Simulation summary

| Compound | Symmetry | Functional | Remark | Result |
|---|---|---|---|---|
| ScTi$_3$ | P6$_3$/mmc, #194 | r2SCAN | the magnetic order is undecided | magnetic moment 0.02 μB/formula unit |
| CaCo$_2$P$_2$ | I4/mmm, #139 | LDA | - | total spin moment per formula unit 1.11 μB |
| NaRhSe2 | R-3m | r²SCAN+rVV10 | - | magnetic moment per formula unit 0.00 μB |
| HfZrOs$_2$ | Amm2, #38 | r2SCAN | - | net moment 0.00 μB per formula unit |
| RbLiZn$_3$O$_4$ | Cm, #8 | r²SCANh | - | magnetic moment per formula unit 0.00 μB |
| HfZrVS$_6$ | P312, #149 | PBEsol | another spin order may be lower | total spin moment 1.01 μB per formula unit |
| ScO(OH) | R3m, #160 | r2SCAN | - | magnetic moment 0.00 μB per formula unit |
| Sc$_3$IF$_8$ | P4/mmm, #123 | r2SCAN | - | total magnetic moment 0.00 μB per formula unit |